DFT results

## ilmenite SnZnO3, Va_O, at the defect's most favorable μ limit
r2SCAN with HSE06 band edges results
remark: further charges may be stable
defect formation energy at the valence band maximum (q = +2): -3.68 eV
defect formation energy at the valence band maximum (q = +1): -1.18 eV
defect formation energy at the valence band maximum (q = 0): 1.37 eV

## SrCd(SO4)2 [P-3]
r2SCAN meta-GGA results
me* in the ab plane: 0.63 m₀
electron m* (∥ c): 0.62 m₀

## NiSr [Cmcm, orthorhombic]
r2SCAN meta-GGA results
imaginary part of the dielectric constant due to interband transitions at 0.5 eV: 27
imaginary part of the dielectric constant due to interband transitions at 0.75 eV: 22
imaginary part of the dielectric constant due to interband transitions at 1 eV: 20
imaginary part of the dielectric constant due to interband transitions at 1.25 eV: 17
imaginary part of the dielectric constant due to interband transitions at 1.5 eV: 16
imaginary part of the dielectric constant due to interband transitions at 2 eV: 15

## C16H12CoN8 [P-1, triclinic]
r2SCAN+rVV10 results
elastic constant C45: 4.0 GPa
elastic constant C46: 8.5 GPa
elastic constant C56: 5.6 GPa

## PtPd2Ca3 [P4/mmm, tetragonal]
r2SCAN meta-GGA results
volume-normalised absorption cross-section of a small spherical particle in water over 400–700 nm: 35 μm²/μm³
volume-normalised absorption cross-section of a small spherical particle in water over 700–1350 nm: 3.6 μm²/μm³

## YScAu4 [P4/mmm]
PBEsol + SOC results
ρ(300 K): 13.0 μΩ cm

## SnBaSb2 [I4/mcm, tetragonal]
r2SCAN+rVV10 results
volume-normalised absorption cross-section of a small spherical particle in water over 400–700 nm: 8.5 μm²/μm³
volume-normalised absorption cross-section of a small spherical particle in water over 700–1350 nm: 2.0 μm²/μm³

## film of rhombohedral Ti5Al2C3(0001) on hexagonal MoS2(0001)
r2SCAN+rVV10 results
shortest nearest-neighbour distance across the interface: 2.49 angstrom
potential step due to the interface dipole: -0.19 eV

## Zn4NaAs3 [R-3m, rhombohedral]
r2SCAN + SOC results
remark: The undoped crystal's own electrons and holes change the coefficient by 10 μV/K or more up to 10¹⁹ per cm³ at 600 K and up to 10²⁰ at 900 K, and the second set's often at heavier doping and lower temperature too. Those values, of which some even have their sign reversed, hang on the gap, and on giving electrons and holes the same relaxation time. r2SCAN usually makes a gap too narrow. HSE06 gives these bands a gap of 0.66 eV
intrinsic σ/τ along the a axis at 300 K: 0.0094 ×10¹⁸ per Ω m s
intrinsic σ/τ along the a axis at 600 K: 0.53 ×10¹⁸ per Ω m s
intrinsic σ/τ along the a axis at 900 K: 2.7 ×10¹⁸ per Ω m s
undoped electrical conductivity over relaxation time along the c axis at 300 K: 0.0033 ×10¹⁸ per Ω m s
undoped electrical conductivity over relaxation time along the c axis at 600 K: 0.19 ×10¹⁸ per Ω m s
undoped electrical conductivity over relaxation time along the c axis at 900 K: 0.83 ×10¹⁸ per Ω m s

## PdSiS3 [C2/m, monoclinic]
r2SCAN+rVV10 and r2SCAN results
average LO phonon energy: 57 meV

## WZnMgO5 [C2/m, monoclinic]
r2SCAN meta-GGA results
EST (electron): 0.97 eV
electron polaron level depth (E_CBM − ε_pol): 2.14 eV
EST (electron localised on a metal or metalloid): 0.97 eV

## Nb5Ge3 [I4/mcm, tetragonal], non-spin-polarized
r2SCAN meta-GGA results
V/N: 16.7 Å³ per atom

## MgK2Cl4 [I4/mmm, tetragonal]
r2SCAN+rVV10 results
EFG tensor eigenvalue Vzz for K: -0.75 ×10²¹ V/m²
K-site field-gradient asymmetry parameter: 0.00
absolute value of the nuclear quadrupole coupling constant of potassium: 1.10 MHz
maximum potassium nuclear quadrupole resonance (NQR) frequency: 0.550 MHz
EFG tensor eigenvalue Vzz for Mg: -0.34 ×10²¹ V/m²
Mg-site field-gradient asymmetry parameter: 0.00

## Co4Gd8Ba5O21 [I4/m, tetragonal]
r2SCAN+U results
remark: has imaginary modes; without LO-TO splitting
ω_max(Γ): 586 cm-1

## GeSi3C4 [P-4m2], +3% uniaxial strain along [001], other dimensions held
PET-OMat-S (machine-learned potential) results
E(ε) − E(0): 10.71 meV atom⁻¹
uniaxial stress σ (positive in tension): 10.41 GPa

## β-PbO [Pbcm, orthorhombic], Sr_Pb, at the defect's most favorable μ limit
r2SCAN+rVV10 with HSE06 band edges results
defect formation energy at the valence band maximum (q = 0): 0.48 eV
defect formation energy at the valence band maximum (q = -1): 3.95 eV
defect formation energy at the valence band maximum (q = -2): 6.99 eV

## CdErTlCl6 [P-31c, trigonal]
r2SCAN+rVV10 shifted to the HSE06 gap results
remark: 4f levels left out
absorption threshold for vertical transitions at α = 1 μm⁻¹: 5.00 eV
calculated absorption onset relative to the band gap: 0.29 eV
absorption threshold for vertical transitions at α = 10 μm⁻¹: 5.79 eV
α_dir(589 nm): 0.00 per μm
ideal solar cell efficiency η (thickness L = 0.5 μm, direct absorption): 0.0 %

## Zr2NbMoS8 [Imm2]
r2SCAN+D3(BJ)-ATM results
V/N: 20.8 Å³ per atom

## OsRe5Ti14ScB18 [Amm2, orthorhombic]
r2SCAN meta-GGA results
V/N: 10.6 Å³ per atom

## PtRb2I4 [I4/mmm, tetragonal]
r2SCAN+rVV10 results
mh (∥ ab): 4.6 m₀
c-axis hole mass mh,c: 1.4 m₀

## CuNi2Fe [I4/mmm, tetragonal]
r2SCAN meta-GGA results
free-carrier plasma frequency: 6.42 eV
rms Fermi velocity ⟨v_F²⟩^(1/2): 6.13 ×10⁵ m/s
figure of merit ρ0λ: 8.58 ×10⁻¹⁶ Ω m²
lowest free-carrier plasma energy: 6.01 eV
ħω_p (max): 7.18 eV
resistivity–mean free path product along the best axis: 6.45 ×10⁻¹⁶ Ω m²

## Si5C3Ge2 [I-4m2, tetragonal]
HISS results
lowest optical phonon frequency at Γ (imaginary shown as negative): 88.62 cm-1

## Co2AlSi2 [P-3m1]
r2SCAN meta-GGA results
directionally averaged linear thermal expansion coefficient αL at 1000 K: 10.9 ppm/°C
directionally averaged linear thermal expansion coefficient αL at 1300 K: 11.0 ppm/°C

## YbRhO3 [Cmcm]
r2SCAN meta-GGA results
formation energy from the elements: -2.20 eV atom⁻¹